DFT results

Crystal & Space group & System & Method & Remark & Result & lab value \\
\hline
AlScCu$_{2}$Se$_{4}$ & No. 121 & - & GGA-PBEsol & - & elastic stiffness constant C$_{13}$ 59.74 GPa; elastic stiffness constant C$_{33}$ 79.53 GPa; elastic stiffness constant C$_{44}$ 15.38 GPa; Poisson's ratio (Voigt–Reuss–Hill average) 0.420 & - \\
GaNbHf$_{2}$ & No. 123 & - & GGA-PBEsol & - & elastic stiffness constant C$_{13}$ 98.20 GPa; elastic stiffness constant C$_{33}$ 168.9 GPa; elastic stiffness constant C$_{44}$ 69.12 GPa; Drude plasma energy ħω_p averaged over directions 4.749 eV; in-plane Drude plasma frequency 5.411 eV; orientation-averaged ρλ product 9.239 10⁻¹⁶ Ω m² & - \\
Pt$_{3}$Cr & No. 194 & - & GGA-PBEsol & - & elastic stiffness constant C$_{13}$ 195.3 GPa; elastic stiffness constant C$_{33}$ 369.2 GPa; elastic stiffness constant C$_{44}$ 54.10 GPa; highest phonon frequency at q = 0 for the cell used in the calculation 205.8 cm⁻¹; max. atomic spin moment m$_{s}$ 2.405 Bohr magnetons; Poisson's ratio (Voigt–Reuss–Hill average) 0.359 & Pt3Cr (Pm-3m): ordered moment 2.22 μB (for Cr, 300 K, ordered alloy) \\
Pt$_{2}$HfY & No. 123 & - & GGA-PBEsol & - & elastic stiffness constant C$_{13}$ 116.6 GPa; elastic stiffness constant C$_{33}$ 207.5 GPa; elastic stiffness constant C$_{44}$ 34.35 GPa; Poisson's ratio (Voigt–Reuss–Hill average) 0.373; longitudinal sound speed in the polycrystalline material 3.733 km/s; transverse wave speed c$_{T}$ in a polycrystalline solid 1.681 km/s & - \\
RhCo$_{3}$Y$_{2}$ & No. 166 & - & GGA-PBEsol & not the ground state & elastic stiffness constant C$_{13}$ 79.72 GPa; elastic stiffness constant C$_{33}$ 137.7 GPa; elastic stiffness constant C$_{44}$ 51.78 GPa; highest phonon frequency at q = 0 for the cell used in the calculation 261.2 cm⁻¹; max. atomic spin moment m$_{s}$ 0.937 Bohr magnetons; Poisson's ratio (Voigt–Reuss–Hill average) 0.325 & - \\
AlB & No. 166 & - & r²SCAN & - & elastic stiffness constant C$_{13}$ 53.18 GPa; elastic stiffness constant C$_{33}$ 260.4 GPa; elastic stiffness constant C$_{44}$ 51.38 GPa; Poisson's ratio (Voigt–Reuss–Hill average) 0.233; longitudinal sound speed in the polycrystalline material 9.674 km/s; transverse wave speed c$_{T}$ in a polycrystalline solid 5.705 km/s & - \\
Ca5Sb2OTe & P4/mmm & - & GGA-PBEsol & - & elastic stiffness constant C$_{13}$ 23.44 GPa; elastic stiffness constant C$_{33}$ 93.15 GPa; elastic stiffness constant C$_{44}$ 21.95 GPa; Poisson's ratio (Voigt–Reuss–Hill average) 0.241; longitudinal sound speed in the polycrystalline material 4.666 km/s; transverse wave speed c$_{T}$ in a polycrystalline solid 2.725 km/s & - \\
YKS$_{2}$ & No. 166 & same cell size and shape as KLaS$_{2}$ & GGA-PBEsol & - & elastic stiffness constant C$_{13}$ 10.23 GPa; elastic stiffness constant C$_{33}$ 47.69 GPa; elastic stiffness constant C$_{44}$ 18.15 GPa; Poisson's ratio (Voigt–Reuss–Hill average) 0.175; longitudinal sound speed in the polycrystalline material 4.469 km/s; transverse wave speed c$_{T}$ in a polycrystalline solid 2.804 km/s & - \\